Computed values

Tl4HgTe3 (No. 140) was studied in r²SCAN+rVV10, where its mean atomic volume equals 30.7 A^3/atom. PtCu2 (No. 71) was studied in DFT-LDA, where its mean atomic volume equals 12.4 A^3/atom. Within r²SCAN, Zn(IO3)2 (No. 4) is found to have a mean atomic volume of 14.9 A^3/atom. Within r²SCAN, ThCm2O5 (R-3m) is found to have a mean atomic volume of 14.9 A^3/atom.